First-principles data

- GaIn2P2Sb (P3m1, trigonal): DFT-PBEsol unit cell volume (6 atoms) 158.9 Å³
- ordered PbS0.4Se0.6 (I4/mmm, tetragonal): r2SCAN+rVV10+SOC unit-cell volume 553.2 Å³, number of atoms in the cell 20
- Sr2VInAl2S8 (P-42m): DFT-PBEsol unit-cell volume 333.5 Å³, number of atoms in the cell 14, volume per atom 23.82 Å³
- PtPdFe2 (I-4m2, tetragonal): SevenNet-l3i5 (machine-learned potential) unit-cell volume 110.3 Å³, number of atoms in the cell 8, volume per atom 13.79 Å³
- RbBi2F7 (Pmmn): r2SCAN+rVV10 unit cell volume 290.8 Å³, number of formula units Z 2
- LiSr (P4/mmm, tetragonal): DFT-PBEsol conventional cell volume 73.49 Å³, number of atoms in the cell 2
- KB3N2H12 (Cmcm, orthorhombic): DFT-r2SCAN unit cell volume 716.4 Å³, number of formula units Z 4, volume per atom 9.950 Å³
- BiBaF6 (P1, triclinic): r2SCAN+rVV10 volume of the unit cell 246.2 Å³, number of formula units Z 2
- MgGaInO4 (R3m, rhombohedral): DFT-PBE conventional cell volume (hexagonal axes) 253.6 Å³, number of atoms in the cell 21
- ZnBaSi (P63/mmc, hexagonal): PBEsol+U cell volume (6 atoms) 155.3 Å³
- CdO (P42/mmc, tetragonal): PET-OMat-S (machine-learned potential) cell volume 67.12 Å³, number of formula units Z 2, volume per atom 16.78 Å³
- PdO8ICl (R3, rhombohedral): DFT (LDA) volume of the unit cell (hexagonal axes, 33 atoms) 439.6 Å³, volume per atom 13.32 Å³
- Ba3As2S8 (C2, monoclinic): DFT-r2SCAN unit cell volume (Z = 2) 711.1 Å³
- AlSe (Fm-3m): DFT-HSE06 volume of the unit cell (8 atoms) 159.8 Å³, volume per atom 19.98 Å³
- NaCN (Pnma, orthorhombic): DFT-r2SCAN unit cell volume 311.3 Å³, number of atoms in the cell 12, volume per atom 25.94 Å³
- NbSnPb (Cc): SG4 cell volume V 544.1 Å³, number of atoms in the cell 24, volume per atom 22.67 Å³